Simulation summary

With PBEsol, we obtain for GaInP2 [R3m, no. 160] (R3m chemical order, 38% hetero-pairs) an atomic volume of 22.7 Å³ per atom. With r2SCAN, we obtain for AuIn4P2 [C2/m, no. 12] a ΔHf of -0.12 eV/atom. With RPA+ on r²SCAN's orbitals, we obtain for Mg migration by the vacancy mechanism in GaP (zinc-blende, on Ga's site, paired with a vacancy of Ga, charge -4) (remark: The guest and the vacancy have formal charges of one sign, so they may repel, and be kept together only by the definition; In r2SCAN a form with the empty site further from the guest, or the host further rearranged, lies up to 0.3 eV below the lowest compact form; The r2SCAN search in 216 sites also met a path whose top is at only about 1.8 eV; this method missed its lab check) an energy barrier for migration in three dimensions of 2.10 eV. With r2SCAN, we obtain for the (10-11) surface of MnCo3 [P-6m2] (ending in Co over Co and Co) an E_vac − EF of 4.69 eV.